r²SCAN gives Y₃NbO₇ (P1̄) a highest polar longitudinal optical phonon frequency of 752 cm^-1.
r²SCAN gives Sr₃BCNCl₂ (Pnma) a highest polar longitudinal optical phonon frequency of 1593 cm^-1.
r2SCAN and HSE06 gives Ba2Cu2US5 (C2/m) a highest polar longitudinal optical phonon frequency of 342 cm^-1.
r2SCAN and r2SCAN+rVV10 predicts that Cs3Y2I9 (P63/mmc) (remark: has imaginary modes) has a highest polar longitudinal optical phonon frequency of 203 cm^-1.
r2SCAN+U and HSE06 predicts that RbMoO(PO₄)Cl (P4/nmm) has a highest polar longitudinal optical phonon frequency of 1170 cm^-1.
r²SCAN gives monoclinic GaAlO₃ (C2/m) a highest polar longitudinal optical phonon frequency of 851 cm^-1.
r²SCAN predicts that BaScSe₂F (P4/mmm) has a highest polar longitudinal optical phonon frequency of 438 cm^-1.
r²SCAN predicts that rhombohedral alite (Ca₃SiO₅) has a highest polar longitudinal optical phonon frequency of 996 cm^-1.
r²SCAN predicts that LiB6C (Amm2) has a highest polar longitudinal optical phonon frequency of 1501 cm^-1.
r²SCAN predicts that Al₅As₂PSe₃ (Pmm2) has a highest polar longitudinal optical phonon frequency of 457 cm^-1.
r2SCAN+U and HSE06 gives MgVSi₂O₆ (C2/c) a highest polar longitudinal optical phonon frequency of 1149 cm^-1.
r²SCAN predicts that PrCuSe2 (P21/c) has a highest polar longitudinal optical phonon frequency of 214 cm^-1.
r²SCAN predicts that spodiosite-type Ca₂(AsO₄)Cl has a highest polar longitudinal optical phonon frequency of 898 cm^-1.
r2SCAN and HSE06 predicts that CuGa₂O(SeO₃)₃ (Pmna) (remark: has imaginary modes) has a highest polar longitudinal optical phonon frequency of 887 cm^-1.
r2SCAN and r2SCAN+rVV10 gives 4H-SnSe₂ a highest polar longitudinal optical phonon frequency of 259 cm^-1.
r2SCAN and r2SCAN+rVV10 predicts that Ca₃LaAs₃ (P2₁3) has a highest polar longitudinal optical phonon frequency of 240 cm^-1.
r²SCAN predicts that CaTi(BO₃)₂ (R3̄) has a highest polar longitudinal optical phonon frequency of 1398 cm^-1.
r2SCAN+rVV10 and PBEsol+U predicts that CrSbS₄ (C2/m) has a highest polar longitudinal optical phonon frequency of 381 cm^-1.
r2SCAN and r2SCAN+rVV10 gives In₂(BF₄)F (Cm) a highest polar longitudinal optical phonon frequency of 1150 cm^-1.
r²SCAN gives Na₄SnO₃ (Cc) a highest polar longitudinal optical phonon frequency of 610 cm^-1.
r²SCAN predicts that Cu₂CdSiSe₂S₂ (Fmm2) has a highest polar longitudinal optical phonon frequency of 489 cm^-1.
r²SCAN gives KHC₄O₄Cl₂ (P1) a highest polar longitudinal optical phonon frequency of 2132 cm^-1.
r²SCAN gives Ag₈SF₆ (R3̄) a highest polar longitudinal optical phonon frequency of 375 cm^-1.
r²SCAN gives MgIn₂TiO₆ (R3) a highest polar longitudinal optical phonon frequency of 707 cm^-1.